## CuAuSn (P4/nmm)
r²SCAN results
volume of the conventional unit cell: 116.7 Å³
number of atoms in the cell: 6

## CsAgF4 (P4/mmm)
GGA-PBEsol results
volume of the conventional unit cell (Z = 1): 110.5 Å³
volume per atom: 18.42 Å³